{"formula": "SrSb2O6", "sg": "#193", "xc": "r²SCAN shifted to the HSE06 gap", "onset of direct absorption at 1 per μm [eV]": 5.34, "calculated onset above band gap [eV]": 0.66, "onset of direct absorption at 10 per μm [eV]": 5.78, "direct absorption at 589 nm [per μm]": 0.00, "efficiency of an ideal solar cell 0.5 μm thick by direct absorption [%]": 0.0}
{"formula": "BaGaAlO4", "sg": "C2", "xc": "r²SCAN shifted to the HSE06 gap", "onset of direct absorption at 1 per μm [eV]": 5.50, "calculated onset above band gap [eV]": 0.14, "onset of direct absorption at 10 per μm [eV]": 6.20, "direct absorption at 589 nm [per μm]": 0.00, "efficiency of an ideal solar cell 0.5 μm thick by direct absorption [%]": 0.0}